DFT results

Ti2Co [I4/mmm] by PBEsol+DMFT → largest lasting moment of a d shell in the paramagnet 0.345 μB, largest instantaneous moment of a d shell 1.652 μB, mass enhancement of the quasiparticles 1.442
Fr3K2H5 [C2/m] by r2SCAN+rVV10 → distance to the next valence band 0.51 eV
tetragonal Ru2Sn3 by DFT-r2SCAN → resistivity times mean free path along worst axis 659 ×10⁻¹⁶ Ω m²
SrAu4In [F-43m] by HISS+SOC → density of states within about 0.2 eV of the Fermi level 0.476 states/eV per atom
Y10Ge3Te3 [P-62m] by DFT-r2SCAN → elastic constant (C11) 138 GPa, elastic constant (C12) 51.6 GPa, elastic constant (C13) 34.4 GPa, elastic constant (C33) 118 GPa, elastic constant (C44) 37.2 GPa
Y16Mg3Ni4Al [R3m] by Meep, on r2SCAN → contrast of the mask's dense lines 93.4 %, mask's difference in best focus between two pitches 14.3 nm
CaMgN2 [R-3m] by DFT-r2SCAN → density 2.81 g/cm³, energy above competing phases 52 meV/atom, cohesive energy 4.15 eV/atom
LaCu2Sn2 [C2/m] by DFT-r2SCAN → states at the Fermi level 0.28 per eV per atom
BaAg2SnS4 [I222] by r2SCAN0 → calculated least direct gap 3.03 eV
CaHf15O31 [P1] by DFT-r2SCAN → field gradient Vzz (Ca) 6.57 ×10²¹ V/m², field gradient's asymmetry (Ca) 0.56, quadrupole coupling size (Ca) 6.48 MHz, highest NQR line (Ca) 1.34 MHz
BiFe(AsO4)2 [I-4m2] by DFT-HSE06 → calculated band gap 1.62 eV
Ca4RhAu3 [R-3m] by DFT-r2SCAN → bulk modulus 59 GPa
HfPtGa [P-62c] by DFT-r2SCAN → plasma frequency 1.82 eV, rms Fermi velocity 2.49 ×10⁵ m/s, resistivity times mean free path 40.5 ×10⁻¹⁶ Ω m², lowest plasma frequency 1.07 eV, highest plasma frequency 2.77 eV, resistivity times mean free path along best axis 19.6 ×10⁻¹⁶ Ω m²
lithium fluoride (100) (Fm-3m)/magnesium sulfide (100) (Fm-3m) interface, coincidence cell 2 by r2SCAN+rVV10 → work of separation 0.318 J/m², shortest distance across 2.09 Å, interface dipole -1.62 eV
CaTiSe3 [P63/mmc] by DFT-HSE06 → calculated band gap 0.00 eV
osmium [P63/mmc], (10-11) face by DFT-r2SCAN → work function 5.29 eV; vs measured: Os (P63/mmc): work function = 5.93 eV (thermionic)